Formula & Space group & Method & Result \\
\hline
LaCe2YP4 & P2/m & r²SCAN & spontaneous magnetization 0.097 T; spin polarization at the Fermi level 83 % \\
CsCr$_2$Cl$_6$ & P$\bar{3}$1m & r²SCAN+U+rVV10 & spontaneous magnetization 0.31 T \\
MgPtTaO$_6$ & P4$_2$nm & r²SCAN & spontaneous magnetization 0.12 T; spin polarization at the Fermi level -79 % \\
Y$_3$Fe$_2$Ru$_4$ & P$\bar{1}$ & r²SCAN & spontaneous magnetization 0.45 T; spin polarization at the Fermi level -15 % \\
Ba2ThIrO6 & Fm-3m & r²SCAN & spontaneous magnetization 0.075 T; spin polarization at the Fermi level -100 % \\
Fe$_3$Pt$_6$Cu & P2$_1$/m & r²SCAN & spontaneous magnetization 0.97 T; spin polarization at the Fermi level -38 % \\
CuGa$_3$Cr$_8$Se$_{16}$ & P$\bar{4}$m2 & r²SCAN & spontaneous magnetization 0.50 T; spin polarization at the Fermi level 77 % \\
CaMnF$_6$ & R$\bar{3}$ & r²SCAN+U & spontaneous magnetization 0.32 T \\
CsSrPuCl$_6$ & P$\bar{3}$1c & r²SCAN+U & spontaneous magnetization 0.16 T \\
BaSr3Ir2 & C2/m & r²SCAN+rVV10 & spontaneous magnetization 0.003 T; spin polarization at the Fermi level 9 % \\
CoIr$_7$ & Fm$\bar{3}$m & r²SCAN & spontaneous magnetization 0.35 T; spin polarization at the Fermi level -11 % \\
Fe$_{25}$Si$_9$ & P$\bar{3}$ & r²SCAN & spontaneous magnetization 1.70 T; spin polarization at the Fermi level -52 % \\